Crystal & Space group & Method & Result \\
\hline
AsF5 & I4/m & CHGNet 0.3.0+D3(BJ) (machine-learned potential) & volume of the conventional unit cell 167.5 Å³; number of formula units Z 2 \\
Ga5PAs3Sb & Cm, No. 8 & r²SCAN & unit-cell volume 466.8 Å³; number of formula units Z 2 \\
Ca2SiTeSe3 & Amm2 & mBEEF & unit cell volume (Z = 2) 403.7 Å³ \\
CaMnTi(PO4)3 & Cc, No. 9 & r2SCAN+U & volume of the unit cell (72 atoms) 920.9 Å³; volume per atom 12.79 Å³ \\
RbHSe & P2_1/m, No. 11 & PET-MAD-S 1.6 (machine-learned potential) & volume of the unit cell (6 atoms) 174.7 Å³ \\
LaYIrO5 & C2/m, No. 12 & HSE & unit cell volume (Z = 8) 899.8 Å³ \\
A15 Nb3Ga & Pm-3n, No. 223 & MACE-MPA-0 (machine-learned potential) & unit cell volume (8 atoms) 138.3 Å³ \\
Pt7Sn & Fm-3m, No. 225 & HSE & cell volume V 501.2 Å³; number of formula units Z 4 \\